Simulation summary

## WGe2 [Pnma, #62], temperature: 300 K
DFT (r2SCAN) results
median free path (heat carriers): 45 nm
median speed (heat carriers): 2.8 km/s
median lifetime (heat carriers): 17 ps

## Y2Te4O11 [C2/c, #15], temperature: 600 K
DFT (r2SCAN) results
median free path (heat carriers): 12 nm
median speed (heat carriers): 2.5 km/s
median lifetime (heat carriers): 4.8 ps

## MgTe [Pmmn, #59], temperature: 300 K
r2SCAN+rVV10 results
median free path (heat carriers): 19 nm
median speed (heat carriers): 1.4 km/s
median lifetime (heat carriers): 15 ps

## Gd2W3O12 [C2/c, #15], temperature: 600 K
DFT (r2SCAN) results
median free path (heat carriers): 7.8 nm
median speed (heat carriers): 2.0 km/s
median lifetime (heat carriers): 3.5 ps

## NaSnP [P63mc], at 300 K
r2SCAN+rVV10 results
median free path (heat carriers): 24 nm
median speed (heat carriers): 1.9 km/s
median lifetime (heat carriers): 12 ps

## Cs2Mn3S4 [Ibam, #72], temperature: 300 K
r2SCAN+rVV10 results
median free path (heat carriers): 26 nm
median speed (heat carriers): 1.9 km/s
median lifetime (heat carriers): 13 ps

## IrPS [P213, #198], temperature: 600 K
DFT (r2SCAN) results
median free path (heat carriers): 110 nm
median speed (heat carriers): 3.4 km/s
median lifetime (heat carriers): 29 ps

## InGaSeS2 [Cmc21], at 600 K
r2SCAN+rVV10 results
median free path (heat carriers): 35 nm
median speed (heat carriers): 2.1 km/s
median lifetime (heat carriers): 15 ps

## BaTa2O6 [Pbam, #55], temperature: 300 K
DFT (r2SCAN) results
median free path (heat carriers): 7.7 nm
median speed (heat carriers): 2.7 km/s
median lifetime (heat carriers): 2.9 ps

## Zr2O(AsO4)2 [C2/m], at 600 K
DFT (r2SCAN) results
median free path (heat carriers): 3.8 nm
median speed (heat carriers): 2.7 km/s
median lifetime (heat carriers): 1.2 ps

## BaNb2O6 [Pbam], at 300 K
DFT (r2SCAN) results
median free path (heat carriers): 5.3 nm
median speed (heat carriers): 3.0 km/s
median lifetime (heat carriers): 1.1 ps

## Sb2OSe2 [C2/m], at 300 K
r2SCAN+rVV10 results
median free path (heat carriers): 15 nm
median speed (heat carriers): 1.9 km/s
median lifetime (heat carriers): 8.8 ps

## Lu3AlO6 [Cmc21], at 600 K
DFT (r2SCAN) results
median free path (heat carriers): 20 nm
median speed (heat carriers): 2.7 km/s
median lifetime (heat carriers): 6.7 ps

## TaPd [P4/nmm, #129], temperature: 300 K
DFT (r2SCAN) results
median free path (heat carriers): 21 nm
median speed (heat carriers): 2.0 km/s
median lifetime (heat carriers): 11 ps

## Ca3PtO6 [R-3], at 300 K
DFT (r2SCAN) results
median free path (heat carriers): 62 nm
median speed (heat carriers): 2.8 km/s
median lifetime (heat carriers): 17 ps

## TiFe4Si3 [P4/mmm, #123], temperature: 300 K
DFT (r2SCAN) results
median free path (heat carriers): 35 nm
median speed (heat carriers): 3.9 km/s
median lifetime (heat carriers): 11 ps